Crystal  Symmetry  System  Theory  Result
germanium (Ge)  -  -  HSE06 with spin-orbit coupling where it matters, at 300 K  electron density-of-states effective mass (HSE06) 0.56 m₀
CdIn2GeN4  I-42m  -  HSE06 with spin-orbit coupling where it matters, at 300 K  electron density-of-states effective mass (HSE06) 0.11 m₀
tetragonal CsInTe2  I-4m2  carriers: both  HSE06 with spin-orbit coupling where it matters, at 300 K  electron density-of-states effective mass (HSE06) 0.18 m₀; valence-band DOS effective mass md* from HSE06 0.95 m₀
Sr2In2SnS7  P21/m  -  HSE06 with spin-orbit coupling where it matters, at 300 K  electron density-of-states effective mass (HSE06) 1.37 m₀